Simulation summary

Compound  Functional  Remark  Inverse interface capacitance with frozen ions [m²/F]  Added equivalent oxide thickness with frozen ions [Å]
film of aluminum fluoride (10-14) on iridium(110)  r2SCAN+rVV10  an idealized interface; this method failed its lab check  -0.8  -0.3